First-principles data

We ran r2SCAN on tetragonal NiCu2Be2 in P4/mbm and found that its density ρ is 6.97 g/cm³, its decomposition energy (negative if stable) is 173 meV per atom, its cohesive energy is 4.07 eV/atom and its D(E_F) is 0.37 per eV per atom.

We ran r2SCAN on triclinic RaLa2Y2Sc2HfO12 in P1 and found that its density ρ is 6.78 g/cm³ and its cohesive energy is 7.01 eV/atom.

When orthorhombic MoSe in Pmm2 (no spin) is calculated with r2SCAN+rVV10, the density ρ is 7.31 g/cm³, the cohesive energy is 4.80 eV/atom and the D(E_F) is 0.208 per eV per atom.

When a-Si-Al-La-O-N (cation ratio Si:Al:La = 59:28:13, N/(N+O) = 0.26) is calculated with r2SCAN+rVV10 (remark: a learned potential made the glass), the density ρ is 3.379 g/cm³, the Young's modulus (Y) is 120.487 GPa, the average cation coordination number is 4.472, the avg. bond length is 1.892 Å and the formation energy relative to the pure elements is -2.605 eV/atom.

When monoclinic Cu2HfTe3 in C2/m is calculated with r2SCAN, the density ρ is 7.60 g/cm³, the decomposition energy (negative if stable) is -24 meV per atom and the cohesive energy is 4.05 eV/atom.

We ran r2SCAN on orthorhombic WPt in Amm2 and found that its density ρ is 20.50 g/cm³, its avg. NN distance r_NN is 2.754 Å, its unit cell dimension a is 4.489 Å, its b-axis length is 8.469 Å, its unit-cell edge length c is 4.844 Å and its average of the 12 shortest interatomic distances from the W site is 2.789 Å.

We ran r2SCAN on orthorhombic HgUO4 in Cmmm and found that its density ρ is 8.96 g/cm³, its decomposition energy (negative if stable) is 0 meV per atom and its cohesive energy is 5.18 eV/atom.

When orthorhombic MgMn2Ga2O8 in Imm2 is calculated with r2SCAN+U, the density ρ is 4.76 g/cm³ and the decomposition energy (negative if stable) is 64 meV per atom.

We ran r2SCAN+rVV10 on a-BSiLiOx (B:Si:Li = 67:18:15) (remark: a learned potential made the glass) and found that its density ρ is 2.068 g/cm³, its Young's modulus (Y) is 39.293 GPa, its average cation coordination number is 3.406, its avg. bond length is 1.539 Å and its formation energy relative to the pure elements is -2.607 eV/atom.

We ran r2SCAN on trigonal ordered Hg0.25Cd0.75Se0.75Te0.25 in P3m1 and found that its density ρ is 6.141 g/cm³, its avg. NN distance r_NN is 2.686 Å, its unit cell dimension a is 4.421 Å, its unit-cell edge length c is 14.41 Å and its average of the 4 shortest interatomic distances from the Cd site is 2.691 Å.

We ran r2SCAN on hexagonal Ca2CuZn2P3 in P6_3/mmc and found that its density ρ is 4.07 g/cm³, its decomposition energy (negative if stable) is -1 meV per atom and its cohesive energy is 3.55 eV/atom.

We ran r2SCAN+U on monoclinic Mo4O11 in Pc and found that its density ρ is 4.00 g/cm³.